DFT results

- Sc4Ti2MgZnN2 (I4/mmm): r²SCAN volume of the unit cell 326.7 Å³, number of formula units Z 2
- Mg4ZnS4Te (Cm): MACE-MPA-0 (machine-learned potential) volume of the conventional unit cell 490.5 Å³, number of atoms in the cell 20, volume per atom 24.53 Å³
- CuCo2AlO4 (C2/m): PET-OMat-S (machine-learned potential) unit cell volume 162.4 Å³, number of atoms in the cell 16
- LaPtNiIn2 (P4/nmm): GGA-PBEsol unit cell volume 212.5 Å³, number of atoms in the cell 10, volume per atom 21.25 Å³
- TiNi2Si6 (Immm): GGA-PBEsol cell volume (Z = 2) 250.9 Å³
- BaGa2Se4 (Cccm): r²SCAN unit cell volume 823.8 Å³, number of formula units Z 4, volume per atom 29.42 Å³
- Co2AsI (P-6m2): GGA-PBEsol cell volume 64.37 Å³, number of formula units Z 1
- Pt5Ag7 (P-3m1): r²SCAN+D4 cell volume V 191.8 Å³, number of formula units Z 1
- Rb2NaTlTe4 (P-6m2): r²SCAN+rVV10 unit cell volume 333.0 Å³, number of formula units Z 1
- AgTlSe (Pnma): r²SCAN volume of the conventional unit cell (Z = 4) 297.2 Å³, volume per atom 24.77 Å³
- LiAc2Ge3 (Fmmm): r²SCAN+rVV10 volume of the unit cell (Z = 8) 1197 Å³
- InGa2AlO6 (R-3): MS-B86bl (remark: doubtful: the cell isn't fully relaxed) cell volume V (hexagonal axes) 323.5 Å³, number of atoms in the cell 30, volume per atom 10.78 Å³